DFT results

GGA-PBEsol predicts that B2 VRu has a conventional cell volume of 26.31 Å³, a number of atoms in the cell of 2 and a volume per atom of 13.16 Å³.
r²SCAN gives Sc5PtZn4 (P4/mmm, tetragonal) a conventional cell volume (10 atoms) of 183.0 Å³ and a volume per atom of 18.30 Å³.
r²SCAN gives Sc (Im-3m, cubic) a conventional cell volume of 50.28 Å³ and a number of atoms in the cell of 2.
BLYP gives rutile ZnF2 (P42/mnm) a conventional cell volume (6 atoms) of 74.94 Å³.
r²SCAN predicts that TaCoGe2 (P4/nmm) has a conventional cell volume (Z = 2) of 116.3 Å³.
GGA-PBEsol gives BaIrNiCu (R3m, rhombohedral) a conventional cell volume (hexagonal axes) of 245.2 Å³ and a number of formula units Z of 3.
GGA-PBEsol predicts that Zn2PBr (I-42d) has a conventional cell volume of 366.2 Å³, a number of formula units Z of 4 and a volume per atom of 22.89 Å³.
r²SCAN predicts that KSc(SeO4)2 (C2/m, monoclinic) has a conventional cell volume (24 atoms) of 384.0 Å³.
GGA-PBEsol gives CdZnSn2O6 (R3) a conventional cell volume (hexagonal axes) of 364.2 Å³, a number of formula units Z of 3 and a volume per atom of 12.14 Å³.
r²SCAN gives Mn2Pd7Sn3 (I4/mmm, tetragonal) a conventional cell volume of 390.5 Å³ and a number of formula units Z of 2.
LDA gives tetragonal HfO2 a conventional cell volume (Z = 2) of 63.14 Å³ and a volume per atom of 10.52 Å³.
LDA gives CS14 (R-3m, rhombohedral) a conventional cell volume (hexagonal axes) of 1014 Å³, a number of formula units Z of 3 and a volume per atom of 22.54 Å³.